DFT results

## triclinic TiV7O12 (P1)
r2SCAN+U results
elastic constant C24: 7.4 GPa
elastic constant C25: 5.3 GPa
elastic constant C26: -0.3 GPa
elastic constant C34: -8.1 GPa
elastic constant C35: -3.8 GPa
elastic constant C36: -2.8 GPa

## trigonal SrRhTeO6 (P312)
DFT-r2SCAN results
elastic constant C11: 224 GPa
elastic constant C12: 113 GPa
elastic constant C13: 59.5 GPa
elastic constant C33: 112 GPa
elastic constant C44: 42.1 GPa
elastic constant C15: -15.1 GPa

## triclinic Mg2Zn4Ga3 (P-1)
DFT-r2SCAN results
elastic constant C44: 23.6 GPa
elastic constant C55: 8.9 GPa
elastic constant C66: 8.3 GPa
elastic constant C14: -6.0 GPa
elastic constant C15: 0.6 GPa
elastic constant C16: 0.5 GPa

## příbramite (copper antimony diselenide) (Pnma)
r2SCAN+rVV10 results
elastic constant C11: 94.7 GPa
elastic constant C12: 24.8 GPa
elastic constant C13: 28.1 GPa
elastic constant C22: 92.6 GPa
elastic constant C23: 39.4 GPa
elastic constant C33: 71.6 GPa

## monoclinic NaNpN2 (C2/m)
DFT-r2SCAN results
elastic constant C46: -11.4 GPa

## tetragonal Ti4GaAs (P4/mcc)
DFT-r2SCAN results
elastic constant C11: 231 GPa
elastic constant C12: 87.1 GPa
elastic constant C13: 79.5 GPa
elastic constant C33: 257 GPa
elastic constant C44: 114 GPa
elastic constant C66: 83.0 GPa

## La2NiCu3Si4 (P-4m2)
DFT-r2SCAN results
elastic constant C11: 215 GPa
elastic constant C12: 57.7 GPa
elastic constant C13: 82.8 GPa
elastic constant C33: 184 GPa
elastic constant C44: 87.2 GPa
elastic constant C66: 66.6 GPa

## monoclinic CsFe2P5O16 (Pc)
r2SCAN+U results
elastic constant C46: -3.6 GPa

## monoclinic Ba3Ho2Cu2PtO10 (C2/m)
DFT-r2SCAN results
elastic constant C44: 54.2 GPa
elastic constant C55: 64.1 GPa
elastic constant C66: 43.1 GPa
elastic constant C15: -24.0 GPa
elastic constant C25: 2.8 GPa
elastic constant C35: -3.5 GPa

## orthorhombic La2MnGe3 (Pmm2)
DFT-r2SCAN results
elastic constant C11: 110 GPa
elastic constant C12: 37.4 GPa
elastic constant C13: 36.3 GPa
elastic constant C22: 122 GPa
elastic constant C23: 60.4 GPa
elastic constant C33: 148 GPa

## BaMnSn2Se4 (Cmcm)
r2SCAN+rVV10 results
elastic constant C44: 3.3 GPa
elastic constant C55: 20.8 GPa
elastic constant C66: 34.2 GPa

## monoclinic La2PdPtO6 (C2/m)
DFT-r2SCAN results
elastic constant C44: 99.2 GPa
elastic constant C55: 16.1 GPa
elastic constant C66: 22.1 GPa
elastic constant C15: 6.7 GPa
elastic constant C25: -1.2 GPa
elastic constant C35: 18.5 GPa

## C5H3CdN5O2 (P21/c)
r2SCAN+rVV10 results
elastic constant C46: -0.3 GPa

## triclinic GeB2O5 (P1)
r2SCAN+rVV10 results
elastic constant C45: 4.1 GPa
elastic constant C46: 7.9 GPa
elastic constant C56: -0.5 GPa

## Y2TaRh4Ge3 (P-4m2)
DFT-r2SCAN results
elastic constant C11: 201 GPa
elastic constant C12: 134 GPa
elastic constant C13: 137 GPa
elastic constant C33: 208 GPa
elastic constant C44: 36.8 GPa
elastic constant C66: 77.1 GPa

## tetragonal Ca4ScZn5 (P4/mmm)
DFT-r2SCAN results
elastic constant C11: 65.4 GPa
elastic constant C12: 33.3 GPa
elastic constant C13: 30.3 GPa
elastic constant C33: 66.0 GPa
elastic constant C44: 38.3 GPa
elastic constant C66: 41.3 GPa